First-principles data

stannite-type Cu2ZnGeS4, -1% biaxial strain in the (001) plane | r2SCAN meta-GGA | mean atomic volume 18.4 Å^3/atom
Ca5MgTe6 [C2/m], calcium vacancy defect, site 2a at 0 0 0 | r2SCAN+rVV10 with HSE06 band edges | trap level E_t − E_v (1-/2-) 0.42 eV | trap depth E_c − E_t (1-/2-) 1.95 eV